Computed values

Calculations on monoclinic LiEuP4O12 (C2/c, no. 15) with DFT (r2SCAN) yield a net moment of 0.33 μB/atom.

With r2SCAN+U, we obtain for triclinic Cu3GaV4O14 (P1, no. 1) a nearest neighbours (V–O) of 1.65 Å, a nearest neighbours (Ga–O) of 1.88 Å and a nearest neighbours (Cu–O) of 1.91 Å.